[GGA-PBEsol] ordered Cs0.75K0.25H (Cmmm): conventional cell volume = 456.5 Å³, number of atoms in the cell = 16
[DFT-LDA] strontium chloride SrCl2 (P6_3/mmc): conventional cell volume (6 atoms) = 136.0 Å³
[r²SCAN] yttrium cobalt carbide YCoC (P4_2/mmc): conventional cell volume (Z = 2) = 91.62 Å³
[optB88-vdW] antifluorite SnMg2 (Fm-3m): conventional cell volume (12 atoms) = 312.1 Å³
[GGA-PBEsol] molybdenum tantalum vanadium carbide Mo2TaVC4 (R-3m): conventional cell volume (hexagonal axes) = 240.3 Å³, number of formula units Z = 3, volume per atom = 10.01 Å³
[DFT-LDA] gallium bismuth sulfide GaBiS2 (R-3m): conventional cell volume (hexagonal axes) = 268.7 Å³, number of formula units Z = 3
[HSE] barium antimonide Ba2Sb (Fm-3m): conventional cell volume = 556.4 Å³, number of formula units Z = 4
[SOGGA] Sc4SbTe2Se (I4/mmm): conventional cell volume (Z = 2) = 369.6 Å³